Simulation summary

ordered ScIn0.5Ga0.5O3 (space group R3) by DFT (r2SCAN) → cell volume (hexagonal axes) 343.0 Å³, number of atoms in the cell 30, volume per atom 11.43 Å³
Ba4InAs3Te (space group Cmmm) by r2SCAN+rVV10 → volume of the conventional unit cell 1306 Å³, number of formula units Z 4
ordered WSe1.5Te0.5 (space group Cm) by SevenNet-0+D3(BJ) (machine-learned potential) → unit cell volume (12 atoms) 257.7 Å³, volume per atom 21.47 Å³
hcp Fe by PET-OMat-S (machine-learned potential) → volume of the unit cell 20.41 Å³, number of atoms in the cell 2
ordered Ga0.125Sc0.75In0.125N (space group C2/m) by SevenNet-0 (machine-learned potential) → cell volume V 367.6 Å³, number of atoms in the cell 32
Ce3Rh2 (space group R-3) by MACE-MPA-0 (machine-learned potential) → unit cell volume (hexagonal axes) 1074 Å³, number of formula units Z 9
NaCuPdH4 (space group I-4m2) by DFT-PBE → volume of the conventional unit cell 144.7 Å³, number of atoms in the cell 14, volume per atom 10.33 Å³
ordered Sn0.5Ge0.25Si0.25N (space group Cm) by PET-OMat-S (machine-learned potential) → unit cell volume (16 atoms) 218.4 Å³